{"compound": "triclinic C8H14ClGaN6S2", "space_group": "P-1", "system": "point defect Vac_{S}, 2i site, fractional coordinates 0.12, 0.62, 0.97, in equilibrium with the competing phases the host would decompose into", "method": "r2SCAN+rVV10 with HSE06 band edges", "E_f(q = 0, EF = E_VBM) [eV]": 1.90}
{"compound": "tetragonal ordered Mg0.5Cd0.25Zn0.25O", "space_group": "I-42m", "system": "point defect Li_{Mg}, at the defect's most favorable μ limit", "method": "r2SCAN with HSE06 band edges", "remark": "further charges may be stable", "E_f(q = +1, EF = E_VBM) [eV]": 1.59, "E_f(q = 0, EF = E_VBM) [eV]": 1.48, "E_f(q = -1, EF = E_VBM) [eV]": 2.53}
{"compound": "α-GaN", "system": "point defect Ga_{N}, at the defect's most favorable μ limit", "method": "r2SCAN with HSE06 band edges", "remark": "further charges may be stable", "E_f(q = +2, EF = E_VBM) [eV]": 3.00, "E_f(q = +1, EF = E_VBM) [eV]": 4.15, "E_f(q = 0, EF = E_VBM) [eV]": 6.25, "E_f(q = -1, EF = E_VBM) [eV]": 8.65}
{"compound": "hexagonal H3NO6Sr2", "space_group": "P-62m", "system": "point defect Y_{Sr}, μi fixed by the host's decomposition phases", "method": "r2SCAN with HSE06 band edges", "remark": "further charges may be stable", "E_f(q = +1, EF = E_VBM) [eV]": -1.47}
{"compound": "tetragonal Li8N2Te", "space_group": "I4_1md", "system": "point defect N_{i}, at the defect's most favorable μ limit", "method": "r2SCAN with HSE06 band edges", "E_f(q = -3, EF = E_VBM) [eV]": 10.37}
{"compound": "orthorhombic ordered Hg0.5Cd0.5S", "space_group": "Pna2_1", "system": "point defect In_{Cd}, at the defect's most favorable μ limit", "method": "r2SCAN+rVV10 with HSE06 band edges", "E_f(q = +1, EF = E_VBM) [eV]": -1.07, "E_f(q = 0, EF = E_VBM) [eV]": 0.25}
{"compound": "tetragonal Al2SiTe", "space_group": "I-42d", "system": "point defect Si_{Al}, at the defect's most favorable μ limit", "method": "r2SCAN+rVV10 with HSE06 band edges", "E_f(q = +1, EF = E_VBM) [eV]": 0.27, "E_f(q = 0, EF = E_VBM) [eV]": 1.67, "E_f(q = -1, EF = E_VBM) [eV]": 2.80}
{"compound": "orthorhombic SbScTe3", "space_group": "Pnma", "system": "point defect Sb_{i}, at the defect's most favorable μ limit", "method": "r2SCAN+rVV10 with HSE06 band edges", "E_f(q = +3, EF = E_VBM) [eV]": 0.39}
{"compound": "ScAlO3 perovskite", "space_group": "Pnma", "system": "O vacancy, site 8d at 0.19 0.56 0.69, in the growth that favours it most", "method": "r2SCAN with HSE06 band edges", "E_f(q = +2, EF = E_VBM) [eV]": -5.77, "E_f(q = +1, EF = E_VBM) [eV]": -2.45, "E_f(q = 0, EF = E_VBM) [eV]": 1.46, "E_f(q = -1, EF = E_VBM) [eV]": 7.33}
{"compound": "monoclinic ordered SrSe0.2S0.8", "space_group": "C2/m", "system": "point defect Vac_{Sr}, 2a site (0, 0, 0), most favorable growth conditions for the defect", "method": "r2SCAN+rVV10 with HSE06 band edges", "E_f(q = -2, EF = E_VBM) [eV]": 4.66}
{"compound": "cubic C3Sc4", "space_group": "I-43d", "system": "point defect Mg_{Sc}, at the defect's most favorable μ limit", "method": "r2SCAN with HSE06 band edges", "E_f(q = 0, EF = E_VBM) [eV]": 1.02, "E_f(q = -1, EF = E_VBM) [eV]": 1.02}
{"compound": "Ca3Al2O6", "space_group": "I4/mmm", "system": "N on O's site, site 4e at 0 0 0.3, in the growth that favours it most", "method": "r2SCAN with HSE06 band edges", "E_f(q = +1, EF = E_VBM) [eV]": 2.45, "E_f(q = 0, EF = E_VBM) [eV]": 2.46, "E_f(q = -1, EF = E_VBM) [eV]": 3.87}